DFT results

Formula, Symmetry, Theory, Shear elastic modulus [GPa], Young's modulus [GPa], Poisson ratio, Density ρ [g cm⁻³], Modulus of hydrostatic compression [GPa], Universal elastic anisotropy index
Y₆SnSb₂Te₃, "C2/m, #12", r²SCAN+rVV10, 38.9, 97.0, 0.25, 6.00, 63.9, 1.3